Formula & Symmetry & Theory & Remark & Total spin moment [μB/formula unit] \\
\hline
GdHO$_{2}$ & P2$_{1}$/m & r²SCAN & other calculations of this phase find no net moment & 7.0 \\
W3MoC4 & P-6m2 & PBE & - & 0.00 \\
HfTaSe$_{4}$ & P3m1 & r2SCAN+rVV10 & - & 0.00 \\
Nb$_{2}$V$_{5}$MnSiB$_{4}$ & P4cc & r²SCAN & the magnetic order is undecided & 0.51 \\
CrFe$_{2}$ & Fmmm & PBEsol & not the ground state & 3.83 \\
NaCu2InI6 & R3 & r2SCAN+rVV10 & - & 0.00 \\
K$_{2}$AgAu & Cmcm & r²SCAN & - & 0.00 \\
D022 niobium trialuminide & - & r²SCAN & - & 0.00 \\
CePd2Sn3 & Pbcm & r²SCAN & the magnetic order is undecided & 0.00 \\
Eu$_{3}$CdO$_{4}$ & Pm$\bar{3}$m & PBEsol+U & another spin order may be lower & 20.77 \\
Mn3WO6 & R-3 & PBEsol & not the ground state & 15.0 \\
Be7BP3 & R3m & r²SCAN & - & 0.00 \\
CrTi$_{3}$C$_{2}$N$_{2}$ & P$\bar{6}$m2 & r²SCAN & another spin order may be lower & 2.41 \\
ZrTiTc$_{2}$ & Fm$\bar{3}$m & r²SCAN & - & 0.00 \\
VCr$_{3}$Ru$_{4}$ & Im$\bar{3}$m & LDA & another spin order may be lower & 5.63 \\
LuAl$_{3}$C$_{3}$ & Pbca & r2SCAN+rVV10 & - & 0.00 \\
FeOsO4 & Pnc2 & r2SCAN+U & - & 0.00 \\
monoclinic sodium manganese dioxide & - & PBE0 & - & 0.00 \\
NiAuF6 & C2/c & r2SCAN+U & - & 1.00 \\
BaLuCuFeO$_{5}$ & P4mm & MVS & not the ground state & 4.90 \\
Bi$_{2}$Re$_{2}$O$_{9}$ & Pbcn & r²SCAN & - & 0.00 \\
U2Co3Si & P63/mmc & r2SCAN+SOC & other calculations of this phase find no net moment & 1.88 \\
CuTa$_{2}$(P$_{2}$O$_{7}$)$_{3}$ & P2$_{1}$/c & r²SCAN & - & 1.00 \\
KAg$_{3}$F$_{6}$ & Cmmm & r²SCAN & - & 0.00 \\
LiMnZrS4 & Imma & LDA & another spin order may be lower & 3.87 \\
TaMo2N5 & Pca21 & r²SCAN & - & 0.00 \\
SrBi$_{2}$Ni$_{2}$O$_{7}$ & C2 & r²SCAN & - & 0.00 \\
Li$_{2}$AgCrF$_{6}$ & P2$_{1}$/c & r²SCAN & another spin order may be lower & 3.0 \\
pyrite FeS2 & Pa-3 & PBE0 & - & 0.00 \\
Cr2S2O9 & Fdd2 & PBE+U & another spin order may be lower & 2.00 \\
RbBa$_{3}$Te$_{3}$Br & P4/mmm & r2SCAN+rVV10 & - & 0.00 \\
YNbFe$_{4}$ & F$\bar{4}$3m & LDA & - & 5.42 \\